Ba2FeWO6 (Fm-3m) was studied in DFT (PBE), where its magnetic moment equals 4.0 μB/formula unit.